DFT results

GGA-PBE run on NiS [P63/mmc], on the lattice of NiSe finished: net magnetic moment = 0.00 μB per atom
r2SCAN+rVV10 run on CsK2H3 [#71] finished: density = 2.27 g/cm³, energy above competing phases = 35 meV/atom, cohesive energy = 1.87 eV/atom